First-principles data

When Nb4AuIn (Cmmm) is calculated with PBEsol with spin–orbit coupling, the superconducting gap Δ is 0.098 meV, the London penetration depth λL is 49 nm, the superconducting coherence length is 770 nm, the γ (with electron-phonon mass enhancement) is 12 mJ/(K² mol of formula units), the total density of states at EF (spin up + spin down) is 0.60 per eV per atom and the intraband plasma frequency Ωp is 4.9 eV.
When Pt2RhSn (P4/mmm) is calculated with PBEsol with spin–orbit coupling, the superconducting gap Δ is 0.022 meV, the London penetration depth λL is 69 nm, the superconducting coherence length is 2000 nm, the γ (with electron-phonon mass enhancement) is 9.7 mJ/(K² mol of formula units), the total density of states at EF (spin up + spin down) is 0.74 per eV per atom and the intraband plasma frequency Ωp is 3.4 eV.
We ran r2SCAN meta-GGA on LaMg2Ni (Cmcm) and found that its superconducting gap Δ is 0.15 meV, its relative spread of SC gap values is 75 %, its London penetration depth λL is 76 nm, its superconducting coherence length is 320 nm, its γ (with electron-phonon mass enhancement) is 9.8 mJ/(K² mol of formula units) and its total density of states at EF (spin up + spin down) is 0.68 per eV per atom.
We ran r2SCAN meta-GGA on Ta4AlC3 (P6_3/mmc, #194) and found that its superconducting gap Δ is 0.41 meV, its relative spread of SC gap values is 33 %, its London penetration depth λL is 70 nm, its superconducting coherence length is 140 nm, its γ (with electron-phonon mass enhancement) is 10 mJ/(K² mol of formula units) and its total density of states at EF (spin up + spin down) is 0.34 per eV per atom.